First-principles data

Within r2SCAN+U+rVV10, NaTlMnCl$_{5}$ (C2/c) is found to have a magnetic moment at the Mn site of 3.72 Bohr magnetons.
Within r²SCAN, Hf$_{4}$CoNi (I422) is found to have a magnetic moment at the Co site of 0.80 Bohr magnetons and a magnetic moment at the Ni site of 0.11 Bohr magnetons.
Within r²SCAN, Ag$_{6}$PdF$_{12}$ (R$\bar{3}$) is found to have a magnetic moment at the Ag site of 0.23 Bohr magnetons and a magnetic moment at the Pd site of -0.07 Bohr magnetons.
Rh12GaB6 (Im-3) was studied in r²SCAN, where its magnetic moment at the Rh site equals 0.18 Bohr magnetons.